First-principles data

| compound | symmetry | system | method | result |
|---|---|---|---|---|
| (001)-oriented CdMgSi2P4 surface | I-4, no. 82 | outermost layer half a layer of CdSi, subsurface 2 P | r²SCAN | mean surface energy 1.12 J/m²; filled surface states above valence top 0.17 eV; empty surface states below conduction bottom 0.48 eV; mean tensile surface stress averaged over directions 1.5 N/m |
| (30-1)-oriented Cd2OS surface | Cm, no. 8 | outermost layer OS (out of CdO2S2), subsurface 2 Cd and, on the other side, outermost layer CdOS (out of CdO2S2), subsurface Cd | r²SCAN | mean surface energy 0.64 J/m²; filled surface states above valence top 0.64 eV; mean tensile surface stress averaged over directions 0.4 N/m |